{"compound": "K4Si23", "space_group": "Pm-3n", "experiment": "Debye temperature 577 K (type-I clathrate)", "method": "r2SCAN", "remark": "metallic, and in good metals electrons carry most of the heat", "B/G ratio": 1.34, "compressional wave velocity [km/s]": 8.10, "shear-wave speed cs [km/s]": 4.96, "average elastic wave velocity vm [km/s]": 5.47, "ΘD [K]": 598, "κL,min [W/(m·K)]": 1.4}
{"compound": "Ni3FeS4", "space_group": "P-43m, #215", "method": "r2SCAN", "remark": "metallic, and in good metals electrons carry most of the heat", "B/G ratio": 2.08, "compressional wave velocity [km/s]": 4.50, "shear-wave speed cs [km/s]": 2.44, "average elastic wave velocity vm [km/s]": 2.72, "ΘD [K]": 315, "κL,min [W/(m·K)]": 0.79}
{"compound": "MnRh5Se8", "space_group": "F-43m", "method": "r2SCAN", "B/G ratio": 2.72, "compressional wave velocity [km/s]": 4.45, "shear-wave speed cs [km/s]": 2.21, "average elastic wave velocity vm [km/s]": 2.48, "ΘD [K]": 271, "κL,min [W/(m·K)]": 0.66}
{"compound": "Ba2PdCuAl6", "space_group": "R-3m", "method": "r2SCAN", "remark": "metallic, and in good metals electrons carry most of the heat", "B/G ratio": 1.56, "compressional wave velocity [km/s]": 5.14, "shear-wave speed cs [km/s]": 3.02, "average elastic wave velocity vm [km/s]": 3.35, "ΘD [K]": 352, "κL,min [W/(m·K)]": 0.78}
{"compound": "Nb2RuAu", "space_group": "P4/mmm", "method": "r2SCAN", "remark": "metallic, and in good metals electrons carry most of the heat", "B/G ratio": 2.35, "compressional wave velocity [km/s]": 5.37, "shear-wave speed cs [km/s]": 2.80, "average elastic wave velocity vm [km/s]": 3.13, "ΘD [K]": 368, "κL,min [W/(m·K)]": 0.95}
{"compound": "ordered LaPd2In0.5Ga1.5", "space_group": "P-4m2, #115", "method": "r2SCAN", "remark": "metallic, and in good metals electrons carry most of the heat", "B/G ratio": 6.41, "compressional wave velocity [km/s]": 3.85, "shear-wave speed cs [km/s]": 1.38, "average elastic wave velocity vm [km/s]": 1.57, "ΘD [K]": 171, "κL,min [W/(m·K)]": 0.49}
{"compound": "Co3Ir", "space_group": "Cmmm, #65", "method": "r2SCAN", "remark": "metallic, and in good metals electrons carry most of the heat", "B/G ratio": 1.92, "compressional wave velocity [km/s]": 5.34, "shear-wave speed cs [km/s]": 2.96, "average elastic wave velocity vm [km/s]": 3.30, "ΘD [K]": 428, "κL,min [W/(m·K)]": 1.2}
{"compound": "AgSnF6", "space_group": "P-1, #2", "method": "r2SCAN", "B/G ratio": 1.65, "compressional wave velocity [km/s]": 2.92, "shear-wave speed cs [km/s]": 1.69, "average elastic wave velocity vm [km/s]": 1.88, "ΘD [K]": 229, "κL,min [W/(m·K)]": 0.59}